| Formula | Symmetry | Method | Remark | RPA ferromagnetic stabilization energy [meV per magnetic atom] |
|---|---|---|---|---|
| ordered K0.5Li0.5FeSi2O6 | C2, no. 5 | the RPA on the spins' coupling (on r²SCAN+U's orbitals) | - | -7 |
| CrMgF6 | R-3, no. 148 | the RPA on the spins' coupling (on r²SCAN+U's orbitals) | too small to rank the orders | -2 |